Simulation summary

At the MACE-MPA-0 (machine-learned potential) level, GaAl<sub>2</sub>B<sub>2</sub>Sb<sub>5</sub> [R3m] shows a cell volume V (hexagonal axes) of 1501 Å³, a number of formula units Z of 6 and a volume per atom of 25.02 Å³.